1. CaFe6Al6 (Immm): r2SCAN meta-GGA Ca magnetic moment -0.12 μB
2. rock-salt LiF(100)/tetragonal AlInP2(001) [zincblende (100)]: r²SCAN+rVV10 ideal work of separation 0.399 J m⁻², shortest interfacial contact distance 2.38 angstrom, potential step due to the interface dipole -1.09 eV
3. In2Al5As4Sb3 (R3m): r2SCAN meta-GGA ΔH_f -0.38 eV/atom
4. BaCaMgAs2 (Cmc21), holes: r²SCAN+SOC (remark: The undoped crystal's own electrons and holes change the coefficient by 10 μV/K or more up to 10¹⁸ per cm³ at 900 K, and the second set's often at heavier doping and lower temperature too. Those values hang on the gap, and on giving electrons and holes the same relaxation time. r2SCAN usually makes a gap too narrow. HSE06 gives these bands a gap of 1.19 eV) S at carrier concentration 1e+18 cm⁻³ and T = 300 K 410 μV K⁻¹, S at carrier concentration 1e+19 cm⁻³ and T = 300 K 221 μV K⁻¹, S at carrier concentration 1e+20 cm⁻³ and T = 300 K 84 μV K⁻¹, S at carrier concentration 1e+21 cm⁻³ and T = 300 K 29 μV K⁻¹
5. Sm2MnTiO6 (P21/c): r²SCAN+U, with HSE06's ε∞ highest phonon frequency at Γ with the non-analytical term correction 681 1/cm, maximum refractive index n over all polarization directions 2.19
6. C8H20AsLiO4 (C2/c), under 3 GPa pressure: r²SCAN+rVV10 maximum local spin moment 0.759 μB
7. akimotoite (magnesium metasilicate): DFT-LDA calculated widest band gap in the vicinity of the Fermi level 6.209 eV, calculated ε(lowest unoccupied) − ε(highest occupied) 6.209 eV [measured: MgSiO3 (enstatite, Pbca): band gap 8.8 eV (300 K, normal-incidence specular reflectance)]
8. BaAg2 (P6/mmm): MACE-MPA-0 (machine-learned potential) K_0 29 GPa
9. Sr2YNbO6 (strontium yttrium niobate) (P21/c), p-type conduction: r²SCAN+SOC (remark: The holes are so heavy that they may hop rather than move in bands, which the calculation assumes) maximum power factor divided by relaxation time at 300 K 17 ×10¹⁰ W/(m K² s), maximum power factor divided by relaxation time at 600 K 20 ×10¹⁰ W/(m K² s)
10. Mg5AgAu2In2 (P4/mbm): r2SCAN meta-GGA plasma energy ħω_p 5.83 eV, Fermi velocity v_F (rms) 9.17 ×10⁵ m/s, bulk resistivity × electron mean free path 14.3 ×10⁻¹⁶ Ω m², minimum unscreened plasma frequency 5.61 eV, ω_p,max 6.23 eV, resistivity × MFP along the best axis 11.9 ×10⁻¹⁶ Ω m²
11. CsEuSiS4 (P212121), neutral Va_Si center, Si-rich conditions: r²SCAN+rVV10 (remark: ends as S on Si's site beside a vacancy of S) E_f 2.55 eV
12. Sr2Pd4GeSb3 (P-4m2): r2SCAN meta-GGA calculated E_gap 0.00 eV
13. Rb2NaInCl6 (P21/c): r²SCAN+rVV10 shortest In–Cl bond length 2.52 angstrom, shortest Na–Cl bond length 2.71 angstrom, shortest Rb–Cl bond length 3.29 angstrom
14. RbLa2Ti2NbO10 (P4mm): r²SCAN shifted to the HSE06 gap long-wavelength index of refraction 2.07, ion-clamped dielectric constant 4.29, RI at 589 nm 2.12, optical anisotropy Δn in the long-wavelength limit 0.057, birefringence at 589 nm 0.054, Abbe number V_d 28
15. tetragonal yttrium oxyfluoride (P4/nmm): r²SCAN+U, at the ground state's structure estimated E_C − E_5d(Ce³⁺) 0.92 eV
16. BiCuO2 (P21/m), N_O center, 2e site (0.8, 0.25, 0.92): HSE06 hybrid DFT acceptor ionization energy (0/1−) 0.46 eV, (0/1−) thermodynamic transition level below the conduction band edge 1.37 eV
17. Ba2NiAu (Amm2): r2SCAN meta-GGA imaginary part of the interband dielectric function at 3 eV 5.7, imaginary part of the interband dielectric function at 5 eV 3.9
18. CsMgScTe3 (Cmcm): r²SCAN+rVV10 mean atomic volume 34.9 Å³/atom
19. PbGaAlS4 (P4/nbm): DFT-LDA minimum optical phonon frequency ω_min at the Γ point (imaginary modes negative) 25.74 1/cm
20. EuCuSF (P4/nmm): r2SCAN meta-GGA rate of change of the band gap with pressure 37.3 meV/GPa, calculated change in band gap per unit volumetric strain -2.86 eV, calculated direct band gap deformation potential ∂E_g,dir/∂ln V -2.89 eV, logarithmic volume derivative of the magnetic moment 0.02, bulk modulus 76.6 GPa
21. C8H7BrN4 (Pca21): r²SCAN+rVV10 average QTAIM charge of C 0.15 e, average QTAIM charge of H 0.09 e, average QTAIM charge of N -0.43 e, average QTAIM charge of Br -0.07 e
22. Li9NS3 (Pm-3m): r2SCAN meta-GGA avg. on-site spring constant k of Li 60 N/m, avg. on-site spring constant k of N 149 N/m, avg. on-site spring constant k of S 94 N/m
23. Pr2Ni2In (P4/mbm): r2SCAN meta-GGA root-mean-square Fermi velocity 0.42 ×10⁶ m/s, ω_log 10 meV, λ-weighted rms phonon frequency √⟨ω²⟩ 12 meV, λ⟨(ħω)²⟩ 73 meV², phonon energy ħω where cumulative λ(ω) reaches λ/2 10 meV, phonon cutoff energy 21 meV
24. YIn3Cl6 (P21/c): r²SCAN+rVV10 V_zz at the Y nucleus -1.51 ×10²¹ V/m², Y quadrupolar asymmetry parameter η_Q 0.45
25. CsV3O8 (cesium trivanadate) (P21/m): r2SCAN meta-GGA ΔE_hull 0.0 meV/atom, energy of cohesion 5.66 eV/atom, crystal density 3.89 g/cc
26. diamond cubic silicon (Fd-3m), (Va_Si–N_Si) defect complex: HSE06 hybrid DFT E_b for N_Si[1+] + Va_Si[0] → (N_Si–Va_Si)[1+] (> 0 is attractive) 2.15 eV, E_b for N_Si[0] + Va_Si[0] → (N_Si–Va_Si)[0] (> 0 is attractive) 2.42 eV, E_b for N_Si[0] + Va_Si[1−] → (N_Si–Va_Si)[1−] (> 0 is attractive) 2.35 eV
27. Ca2Pd(PO4)2 (C2/m): r2SCAN meta-GGA m_e*[010] 0.83 m₀
28. K3Ca2PaTe6 (C2/m): r²SCAN+rVV10 V_zz at the Ca nucleus 0.24 ×10²¹ V/m², Ca quadrupolar asymmetry parameter η_Q 0.30, magnitude of the Ca quadrupole coupling constant 0.237 MHz, highest-frequency Ca NQR line 0.050 MHz, V_zz at the Pa nucleus 1.04 ×10²¹ V/m², Pa quadrupolar asymmetry parameter η_Q 0.28
29. Tl2Rh2SnO6 (C2/m): r2SCAN meta-GGA effective mass m_n* for electrons 6° away from [10−1] 0.48 m₀, m_e*[010] 0.49 m₀, effective mass m_n* for electrons 7° away from [101] 0.93 m₀
30. Cu2ZnSiSe3S (Cm): r2SCAN meta-GGA (remark: signs depend on the cell's orientation) piezoelectric constant d31 -0.1 pC/N, piezoelectric constant d32 0.2 pC/N, piezoelectric constant d33 0.7 pC/N, piezoelectric constant d35 0.0 pC/N
31. HfTiSSe2Te (Pm), +2.25% shear strain between [001] and [010]: SCAN+rVV10 (remark: doubtful: the cells may differ in a second way, such as a distortion that only some of them made, so their differences needn't come from the stated change) density of states within about 0.2 eV of the Fermi energy 0.096 states/eV per atom
32. GaP0.0625As0.9375/AlP interface, pseudomorphic on GaAs(001): HSE06+SOC conduction band step from the first layer to the second layer -0.365 eV, valence band step from the second layer to the first layer 0.897 eV, calculated energy gap of the first layer 1.35 eV, calculated energy gap of the second layer 1.89 eV